Computed values

U2Ni21B6 [No. 225] by r2SCAN meta-GGA → absolute local spin moment on U including SOC 0.00 μB, absolute local spin moment on Ni including SOC 0.00 μB, net μ_spin (SOC) 0.00 μB per formula unit
PaSnN [P4/nmm] by r2SCAN meta-GGA → absolute local spin moment on Pa including SOC 0.33 μB, net μ_spin (SOC) 0.66 μB per formula unit
Ca3W2Si3O12 [No. 230] by r2SCAN+U → absolute local spin moment on W including SOC 1.49 μB
Y2NiPt2 [Immm] by r2SCAN meta-GGA → absolute local spin moment on Ni including SOC 0.37 μB, net μ_spin (SOC) 0.37 μB per formula unit
Rb3CeAc2O6 [No. 12] by r2SCAN+U → absolute local spin moment on Ce including SOC 0.92 μB, net μ_spin (SOC) 0.99 μB per formula unit
Na3TlPu2Se6 [No. 12] by r2SCAN+rVV10 → absolute local spin moment on Pu including SOC 4.04 μB
La2Rh3PtAs4 [No. 115] by r2SCAN meta-GGA → absolute local spin moment on Pt including SOC 0.18 μB
TlReF6 [R-3m] by r2SCAN meta-GGA → absolute local spin moment on Re including SOC 0.91 μB, net μ_spin (SOC) 1.94 μB per formula unit
Ta2CoAs [No. 11] by r2SCAN meta-GGA → absolute local spin moment on Co including SOC 0.66 μB, net μ_spin (SOC) 0.70 μB per formula unit
Y5CoBi2 [Pnma] by r2SCAN+rVV10 → absolute local spin moment on Co including SOC 1.10 μB, net μ_spin (SOC) 0.34 μB per formula unit
Cs2U2TiS6 [No. 12] by r2SCAN+rVV10 → absolute local spin moment on U including SOC 2.02 μB, absolute local spin moment on Ti including SOC 0.95 μB, net μ_spin (SOC) 5.77 μB per formula unit
Pa2BrCl8 [No. 12] by r2SCAN+rVV10 → absolute local spin moment on Pa including SOC 0.33 μB, net μ_spin (SOC) 0.79 μB per formula unit
Co2Pd2Pt [No. 71] by r2SCAN meta-GGA → absolute local spin moment on Co including SOC 2.23 μB, absolute local spin moment on Pd including SOC 0.32 μB, absolute local spin moment on Pt including SOC 0.40 μB, net μ_spin (SOC) 5.22 μB per formula unit
Hf6CrAs2 [P-62m] by r2SCAN meta-GGA → absolute local spin moment on Cr including SOC 2.09 μB
PuTiO5 [No. 12] by r2SCAN+U → absolute local spin moment on Pu including SOC 1.65 μB
Cs3OsO5 [No. 63] by r2SCAN meta-GGA → absolute local spin moment on Os including SOC 0.30 μB